Simulation summary

SrB₂Se₄ (space group Cc, monoclinic) by DFT-r2SCAN => Fröhlich polaron constant α of conduction electrons 3.15, polaron binding energy E_pol (electron) 54 meV, polaron effective mass m*_p (electron) 2.2 m₀, hole Fröhlich parameter α_h 3.72, polaronic binding energy of a hole 64 meV, polaron-renormalized hole effective mass 3.6 m₀
AgBiS₂ (space group R-3m, rhombohedral) by DFT-r2SCAN => Fröhlich polaron constant α of conduction electrons 0.748, polaron binding energy E_pol (electron) 19 meV, polaron effective mass m*_p (electron) 0.32 m₀, hole Fröhlich parameter α_h 0.801, polaronic binding energy of a hole 21 meV, polaron-renormalized hole effective mass 0.36 m₀
BaBi(SeO3)2Cl (space group Cmc21) by DFT-r2SCAN => Fröhlich polaron constant α of conduction electrons 5.50, polaron binding energy E_pol (electron) 219 meV, hole Fröhlich parameter α_h 10.2, mean polar LO phonon energy 37 meV
Cd₂Ru(CN)₆ (space group P-31m, trigonal) by DFT-r2SCAN => Fröhlich polaron constant α of conduction electrons 2.51, polaron binding energy E_pol (electron) 85 meV, polaron effective mass m*_p (electron) 1.3 m₀, hole Fröhlich parameter α_h 3.67, polaronic binding energy of a hole 126 meV, polaron-renormalized hole effective mass 3.8 m₀
TiGe2O6 (space group C2/c) by DFT-r2SCAN => Fröhlich polaron constant α of conduction electrons 3.63, polaron binding energy E_pol (electron) 294 meV, hole Fröhlich parameter α_h 4.48, polaronic binding energy of a hole 365 meV, mean polar LO phonon energy 77 meV
Ba₂BiNbO₆ (space group R-3, rhombohedral) by DFT-r2SCAN => Fröhlich polaron constant α of conduction electrons 2.06, polaron binding energy E_pol (electron) 146 meV, polaron effective mass m*_p (electron) 0.92 m₀, mean polar LO phonon energy 69 meV
GeSi₂S₆ (space group C2/c, monoclinic) by DFT-r2SCAN => Fröhlich polaron constant α of conduction electrons 0.944, polaron binding energy E_pol (electron) 43 meV, polaron effective mass m*_p (electron) 0.75 m₀, hole Fröhlich parameter α_h 1.28, polaronic binding energy of a hole 58 meV, polaron-renormalized hole effective mass 1.5 m₀
Zn₃In₂Se₆ (space group R3, rhombohedral) by r2SCAN+rVV10 and r2SCAN => Fröhlich polaron constant α of conduction electrons 0.451, polaron binding energy E_pol (electron) 11 meV, polaron effective mass m*_p (electron) 0.15 m₀, hole Fröhlich parameter α_h 1.05, polaronic binding energy of a hole 27 meV, mean polar LO phonon energy 25 meV
Sr₂ZnSbP (space group Cmc2₁, orthorhombic) by r2SCAN+rVV10 and r2SCAN => Fröhlich polaron constant α of conduction electrons 0.993, polaron binding energy E_pol (electron) 25 meV, polaron effective mass m*_p (electron) 0.68 m₀, hole Fröhlich parameter α_h 0.691, polaronic binding energy of a hole 17 meV, polaron-renormalized hole effective mass 0.26 m₀
TiRuIrAl (space group F-43m) by DFT-r2SCAN => Fröhlich polaron constant α of conduction electrons 0.151, polaron binding energy E_pol (electron) 6.2 meV, polaron effective mass m*_p (electron) 0.47 m₀, hole Fröhlich parameter α_h 0.109, polaronic binding energy of a hole 4.4 meV, polaron-renormalized hole effective mass 0.24 m₀
alpha-Zr₂O(PO₄)₂ by DFT-r2SCAN => Fröhlich polaron constant α of conduction electrons 4.08, polaron binding energy E_pol (electron) 353 meV, hole Fröhlich parameter α_h 6.97, mean polar LO phonon energy 81 meV
Li₂O₂ (space group P-62m, hexagonal) by DFT-r2SCAN => Fröhlich polaron constant α of conduction electrons 4.43, polaron binding energy E_pol (electron) 369 meV, hole Fröhlich parameter α_h 4.70, polaronic binding energy of a hole 382 meV, mean polar LO phonon energy 75 meV
Hg₂CdS₃ (space group Cc, monoclinic) by r2SCAN+rVV10 and r2SCAN => Fröhlich polaron constant α of conduction electrons 0.299, polaron binding energy E_pol (electron) 7.6 meV, polaron effective mass m*_p (electron) 0.048 m₀, hole Fröhlich parameter α_h 1.07, polaronic binding energy of a hole 28 meV, polaron-renormalized hole effective mass 0.93 m₀
β-V₂O₅ by r2SCAN+rVV10 and r2SCAN => Fröhlich polaron constant α of conduction electrons 2.11, polaron binding energy E_pol (electron) 169 meV, polaron effective mass m*_p (electron) 2.1 m₀, hole Fröhlich parameter α_h 2.97, polaronic binding energy of a hole 248 meV, polaron-renormalized hole effective mass 5.8 m₀
Sr₃ScP₃ (space group Pnma, orthorhombic) by r2SCAN+rVV10 and r2SCAN => Fröhlich polaron constant α of conduction electrons 1.64, polaron binding energy E_pol (electron) 54 meV, polaron effective mass m*_p (electron) 1.5 m₀, mean polar LO phonon energy 32 meV
Y₂CoRhO₆ (space group P2₁/c, monoclinic) by r2SCAN+U => Fröhlich polaron constant α of conduction electrons 1.82, polaron binding energy E_pol (electron) 102 meV, polaron effective mass m*_p (electron) 2.7 m₀, mean polar LO phonon energy 55 meV